Crystal; Space group; Theory; Conventional cell volume (hexagonal axes, Z = 3) [Å³]; Volume per atom [Å³]
magnesium beryllium zinc selenide MgBe₂Zn₂Se₅; R3m; PET-OMAD-S (machine-learned potential); 625.0; 20.83